Computed values

Compound, Symmetry, Method, Density of states at the Fermi level [per eV per atom]
Ni14PtAu, Amm2, r2SCAN, 0.87
Ru3Pt5, P4/mmm, r2SCAN, 1.19
NaLaPd2In4, Amm2, r2SCAN, 0.37
CaLaPd4Ge2, P-6m2, r2SCAN, 0.55
Pd12NbTi3, P4/mmm, r2SCAN, 0.59
Ag6Mg5, Immm, r2SCAN, 0.33
Mo3W, Cmcm, r2SCAN, 0.49
Hg4TeS3, Pmn2_1, r2SCAN+rVV10, 0.004
Y6C4Te, Cmcm, r2SCAN, 0.22
In3AuK, I4mm, r2SCAN, 0.44
IrInSn2, Cmcm, r2SCAN, 0.30
Ga2Pd4MgLa, R-3m, r2SCAN, 0.44